Calculated properties

SrZnOTe (P63mc); r2SCAN; shear modulus of elasticity 27.1 GPa; E-modulus 69.2 GPa; Poisson ratio 0.28; crystallographic density Dx 5.25 g/cc; bulk modulus −V(∂P/∂V) 50.6 GPa; A^U 0.14